{"compound": "HfTa3Mn8", "space_group": "P3m1", "method": "r²SCAN", "elastic stiffness constant C11 [GPa]": 235, "elastic stiffness constant C12 [GPa]": 25.4, "elastic stiffness constant C13 [GPa]": 30.1, "elastic stiffness constant C33 [GPa]": 256, "elastic stiffness constant C44 [GPa]": 98.2, "elastic stiffness constant C14 [GPa]": 1.7}
{"compound": "Na₃GaS₃", "space_group": "P2₁/c, no. 14", "method": "r²SCAN", "elastic stiffness constant C44 [GPa]": 11.9, "elastic stiffness constant C55 [GPa]": 14.7, "elastic stiffness constant C66 [GPa]": 8.3, "elastic stiffness constant C15 [GPa]": -1.2, "elastic stiffness constant C25 [GPa]": 7.6, "elastic stiffness constant C35 [GPa]": 0.0}
{"compound": "DyAlGe", "space_group": "Cmcm, no. 63", "method": "r²SCAN", "elastic stiffness constant C11 [GPa]": 175, "elastic stiffness constant C12 [GPa]": 61.8, "elastic stiffness constant C13 [GPa]": 32.5, "elastic stiffness constant C22 [GPa]": 157, "elastic stiffness constant C23 [GPa]": 40.6, "elastic stiffness constant C33 [GPa]": 208}
{"compound": "NbCoNi₂", "space_group": "Amm2, no. 38", "method": "r²SCAN", "elastic stiffness constant C11 [GPa]": 382, "elastic stiffness constant C12 [GPa]": 130, "elastic stiffness constant C13 [GPa]": 109, "elastic stiffness constant C22 [GPa]": 369, "elastic stiffness constant C23 [GPa]": 155, "elastic stiffness constant C33 [GPa]": 353}
{"compound": "Cu₃Co₃Se₈", "space_group": "R3̄m, no. 166", "method": "r²SCAN", "elastic stiffness constant C11 [GPa]": 143, "elastic stiffness constant C12 [GPa]": 68.4, "elastic stiffness constant C13 [GPa]": 73.1, "elastic stiffness constant C33 [GPa]": 136, "elastic stiffness constant C44 [GPa]": 28.7, "elastic stiffness constant C14 [GPa]": 0.1}
{"compound": "La₁₁Mn₃C₁₈", "space_group": "R3̄, no. 148", "method": "r²SCAN", "elastic stiffness constant C11 [GPa]": 194, "elastic stiffness constant C12 [GPa]": 83.8, "elastic stiffness constant C13 [GPa]": 54.4, "elastic stiffness constant C33 [GPa]": 186, "elastic stiffness constant C44 [GPa]": 36.7, "elastic stiffness constant C14 [GPa]": -0.3}
{"compound": "C8H8ClCuN2", "space_group": "P-1", "method": "r2SCAN+rVV10", "elastic stiffness constant C44 [GPa]": 4.9, "elastic stiffness constant C55 [GPa]": 3.1, "elastic stiffness constant C66 [GPa]": 6.5, "elastic stiffness constant C14 [GPa]": 0.9, "elastic stiffness constant C15 [GPa]": -1.3, "elastic stiffness constant C16 [GPa]": -0.2}
{"compound": "Y₂RuGe₂", "space_group": "C2/m, no. 12", "method": "r²SCAN", "elastic stiffness constant C46 [GPa]": -1.5}
{"compound": "Ca₃AgC", "space_group": "P1̄, no. 2", "method": "r²SCAN", "elastic stiffness constant C24 [GPa]": -5.9, "elastic stiffness constant C25 [GPa]": -1.2, "elastic stiffness constant C26 [GPa]": 2.8, "elastic stiffness constant C34 [GPa]": -3.0, "elastic stiffness constant C35 [GPa]": -1.5, "elastic stiffness constant C36 [GPa]": -5.8}
{"compound": "Ag₄Al₇", "space_group": "P1, no. 1", "method": "r²SCAN", "elastic stiffness constant C44 [GPa]": 41.1, "elastic stiffness constant C55 [GPa]": 31.0, "elastic stiffness constant C66 [GPa]": 34.6, "elastic stiffness constant C14 [GPa]": 3.9, "elastic stiffness constant C15 [GPa]": 9.9, "elastic stiffness constant C16 [GPa]": -9.0}
{"compound": "HoCoB₅O₁₀", "space_group": "P2₁/c, no. 14", "method": "r2SCAN+U", "elastic stiffness constant C46 [GPa]": -16.5}
{"compound": "perovskite ScCrO₃", "method": "r2SCAN+U", "elastic stiffness constant C11 [GPa]": 457, "elastic stiffness constant C12 [GPa]": 149, "elastic stiffness constant C13 [GPa]": 167, "elastic stiffness constant C22 [GPa]": 297, "elastic stiffness constant C23 [GPa]": 128, "elastic stiffness constant C33 [GPa]": 353}
{"compound": "La₃PdZn₂", "space_group": "P4/mmm, no. 123", "method": "r²SCAN", "elastic stiffness constant C11 [GPa]": 85.1, "elastic stiffness constant C12 [GPa]": 44.3, "elastic stiffness constant C13 [GPa]": 43.2, "elastic stiffness constant C33 [GPa]": 74.5, "elastic stiffness constant C44 [GPa]": 14.7, "elastic stiffness constant C66 [GPa]": 30.5}
{"compound": "HfPtAg", "space_group": "P4/nmm", "method": "r²SCAN", "elastic stiffness constant C11 [GPa]": 208, "elastic stiffness constant C12 [GPa]": 150, "elastic stiffness constant C13 [GPa]": 98.0, "elastic stiffness constant C33 [GPa]": 268, "elastic stiffness constant C44 [GPa]": 61.2, "elastic stiffness constant C66 [GPa]": 120}
{"compound": "Sr₂AgBiS₄", "space_group": "P2/m, no. 10", "method": "r2SCAN+rVV10", "elastic stiffness constant C11 [GPa]": 97.8, "elastic stiffness constant C12 [GPa]": 41.2, "elastic stiffness constant C13 [GPa]": 46.7, "elastic stiffness constant C22 [GPa]": 103, "elastic stiffness constant C23 [GPa]": 45.1, "elastic stiffness constant C33 [GPa]": 91.0}
{"compound": "BaAuScS₃", "space_group": "P2₁/m, no. 11", "method": "r²SCAN", "elastic stiffness constant C11 [GPa]": 71.8, "elastic stiffness constant C12 [GPa]": 35.8, "elastic stiffness constant C13 [GPa]": 49.1, "elastic stiffness constant C22 [GPa]": 115, "elastic stiffness constant C23 [GPa]": 38.3, "elastic stiffness constant C33 [GPa]": 94.9}
{"compound": "Mg2B2O5", "space_group": "P-1", "method": "r²SCAN", "elastic stiffness constant C45 [GPa]": -14.6, "elastic stiffness constant C46 [GPa]": 11.4, "elastic stiffness constant C56 [GPa]": -8.0}
{"compound": "CaPb2UO6", "space_group": "P21/c", "method": "r²SCAN", "elastic stiffness constant C44 [GPa]": 39.1, "elastic stiffness constant C55 [GPa]": 40.1, "elastic stiffness constant C66 [GPa]": 41.1, "elastic stiffness constant C15 [GPa]": 9.2, "elastic stiffness constant C25 [GPa]": 8.8, "elastic stiffness constant C35 [GPa]": 11.7}
{"compound": "ReNClF5", "space_group": "P21/m", "method": "r2SCAN+rVV10", "elastic stiffness constant C46 [GPa]": 2.4}
{"compound": "C₂H₈NCl", "space_group": "P2₁/m, no. 11", "method": "r2SCAN+rVV10", "elastic stiffness constant C11 [GPa]": 20.1, "elastic stiffness constant C12 [GPa]": 7.4, "elastic stiffness constant C13 [GPa]": 10.9, "elastic stiffness constant C22 [GPa]": 35.7, "elastic stiffness constant C23 [GPa]": 12.1, "elastic stiffness constant C33 [GPa]": 24.6}
{"compound": "C₁₅H₆CuN₇S", "space_group": "Pmn2₁, no. 31", "method": "r2SCAN+rVV10", "elastic stiffness constant C11 [GPa]": 20.6, "elastic stiffness constant C12 [GPa]": 9.8, "elastic stiffness constant C13 [GPa]": 12.4, "elastic stiffness constant C22 [GPa]": 43.1, "elastic stiffness constant C23 [GPa]": 17.3, "elastic stiffness constant C33 [GPa]": 19.7}
{"compound": "Cu3Si", "space_group": "C2/m", "method": "r²SCAN", "elastic stiffness constant C44 [GPa]": 71.7, "elastic stiffness constant C55 [GPa]": 64.8, "elastic stiffness constant C66 [GPa]": 52.0, "elastic stiffness constant C15 [GPa]": 19.2, "elastic stiffness constant C25 [GPa]": 19.1, "elastic stiffness constant C35 [GPa]": -34.4}
{"compound": "Y₆Bi₅Te", "space_group": "C2/m, no. 12", "method": "r2SCAN+rVV10", "elastic stiffness constant C46 [GPa]": 19.0}
{"compound": "SrCuRuO₆", "space_group": "C2, no. 5", "method": "r²SCAN", "elastic stiffness constant C46 [GPa]": -8.2}